Computed values

| Compound | Space group | Functional | Conduction-band effective mass parallel to the ab plane [m₀] | Electron effective mass along the c axis [m₀] |
|---|---|---|---|---|
| RuNpRhO6 | P-31c | DFT-r2SCAN | 8.3 | 3.5 |